First-principles data

BaSrCa2P2O (space group I4mm, tetragonal), -1% uniaxial strain parallel to [001] / HISS / calculated E_gap 1.75 eV